DFT results

With PET-MAD-S 1.6 (machine-learned potential), we obtain for Cs5RbCl6 (P2/m) a cell volume V of 415.8 Å³ and a number of atoms in the cell of 12. With PBEsol, we obtain for In5Br4I (C2/m) a unit-cell volume (20 atoms) of 694.0 Å³ and a volume per atom of 34.70 Å³.